First-principles data

With HSE, we obtain for the point defect Pb_Pt in Pt2Al3 (P-3m1) (1-in-18 replacement) a density of states N(E) averaged over approximately E_F ± 0.4 eV of 0.137 states/eV per atom.
With AMSET without the carriers' screening of phonons (r2SCAN's bands fitted to HSE06's, with spin-orbit coupling), we obtain for CsPbSb (P63mc) (temperature: 600, bands: hse06, carriers: holes, doping: 19) a Seebeck coefficient calculated with AMSET at 600 K and a hole concentration of 10¹⁹ cm⁻³ of 228 uV/K.
Calculations on AgPN2 (I-42d) with GW (G0W0@r2SCAN) yield a computed band gap of 3.48 eV.
Calculations on Sc2ZrF11 (Ibam) with r²SCAN yield a mean atoms-in-molecules (AIM) charge on Sc of 2.29 e, a mean atoms-in-molecules (AIM) charge on Zr of 2.95 e and a mean atoms-in-molecules (AIM) charge on F of -0.68 e.
With r²SCAN, we obtain for Ag6SnSb (Pmm2) an interband imaginary permittivity ε″ at 3 eV of 13 and an interband imaginary permittivity ε″ at 5 eV of 4.4.
Calculations on C8H5NO6 (C2/c) with r2SCAN+rVV10 yield a bulk modulus of 17 GPa.
Calculations on Ti2FeNi (Fm-3m) with r²SCAN yield a net spin moment of 0.27 μB per atom.
Calculations on TiMoFeRu3GaGe (P4/nmm) (double counting: fixed, bands: pbesol, kelvin: 600) with PBEsol+DMFT at 600 K with a fixed double counting, paramagnetic yield a paramagnetic DMFT band gap of 0.0 eV, a m*/m_DFT from DMFT of 1.69, an electronic specific heat coefficient γ per formula unit from dynamical mean-field theory of 19.2 mJ/(mol K²), a largest long-lived local moment along one axis in paramagnetic DMFT of 0.52 μB and a maximum DMFT instantaneous local moment √⟨m_z²⟩ of 1.76 μB.
With r2SCAN + SOC, we obtain for positive charge carriers (holes) in Pb2AuI7 (P-1) (remark: The undoped crystal's own electrons and holes change the coefficient by 10 μV/K or more up to 10¹⁸ per cm³ at 600 K and up to 10¹⁹ at 900 K, and the second set's often at heavier doping and lower temperature too. Those values, of which some even have their sign reversed, hang on the gap, and on giving electrons and holes the same relaxation time. r2SCAN usually makes a gap too narrow. HSE06 gives these bands a gap of 1.29 eV) a S at carrier concentration 1e+18 cm⁻³ and T = 300 K of 625 uV/K, a S at carrier concentration 1e+19 cm⁻³ and T = 300 K of 428 uV/K, a S at carrier concentration 1e+20 cm⁻³ and T = 300 K of 239 uV/K and a S at carrier concentration 1e+21 cm⁻³ and T = 300 K of 96 uV/K.
Calculations on NiIr5Ga6 (P2/m) with r²SCAN yield a minimum Ir–Ga interatomic distance of 2.59 Å and a minimum Ni–Ga interatomic distance of 2.59 Å.
Calculations on the point defect C_N in Mg4ZrN4 (P-1) (Wyckoff 2i, at 0.5 0.8 0.9 in direct coordinates) with r2SCAN with HSE06 band edges yield a ZPL (h⁺ capture at q = -1) of 1.33 eV, a lattice reorganization energy λ (h⁺ capture, initial q = -1) of 0.47 eV, a ⟨ħω⟩ (h⁺ capture, initial q = -1) of 57 meV, a lower bound on the HR factor for hole capture at charge -1 of 8.3 and a classical barrier ΔE_b for non-radiative hole capture in the -1 charge state of 0.39 eV.
Calculations on Ta2RuB2 (P4/mnc) with r²SCAN yield a L* (CIELAB colour) of 77, an a* value of 0.00, a yellowness (b*) of 2 and a chroma in the CIE L*a*b* colour space of 2.